trigonal Cs2Sb2Al2O7 (space group P-3m1, trigonal) by GGA-PBEsol -> average volume per atom 19.3 Å3/atom
K3GeF7 (space group P4/mbm) by r²SCAN -> energy above the convex hull 9 meV atom⁻¹, E_coh 4.12 eV per atom, calculated density 3.18 g/cc
hexagonal Mg3CoPd2In3 intermetallic (space group P-62m, hexagonal) by r²SCAN -> largest magnetic moment from the spin density integrated over an atomic sphere 1.39 Bohr magnetons
Ca2Cu(PO4)2 (space group P-1) by r²SCAN with spin–orbit coupling -> Cu orbital magnetic moment (spin quantization axis along [1 0.44 0.15]) 0.025 Bohr magnetons, Cu orbital magnetic moment (spin quantization axis along [−0.72 1 −0.44]) 0.026 Bohr magnetons
Sr2Ag3InGa4 (space group P-4m2) by r²SCAN -> principal EFG component Vzz at the Sr site 2.49 ×10²¹ V/m², η of the EFG at Sr 0.36, modulus of the strontium nuclear quadrupole coupling e²Qq/h 18.3 MHz, maximum strontium nuclear quadrupole resonance (NQR) frequency 3.02 MHz, principal EFG component Vzz at the In site -4.93 ×10²¹ V/m², η of the EFG at In 0.00
tetragonal AgZn2InTe4 (silver zinc indium telluride) (space group I-42m, tetragonal) by r²SCAN, without spin-orbit coupling, at 300 K -> DOS effective mass of electrons mde 0.10 m0, m*_DOS,h 1.14 m0
P-3m1 La2O3(0001) on I4/mmm Ba2ZrS4(001) by r²SCAN+rVV10 with HSE06 band edges -> ΔEv (La2O3 relative to Ba2ZrS4) -1.15 eV, ΔEc (La2O3 relative to Ba2ZrS4) 2.76 eV
trigonal Y3SbP2 (space group P-3m1, trigonal) by r²SCAN -> D(EF) 0.16 per eV per atom